Formula & Space group & Theory & Conventional cell volume (40 atoms) [Å³] \\
\hline
cubic AgCs2AsI6 & Fm-3m & r2SCAN+rVV10 & 1575 \\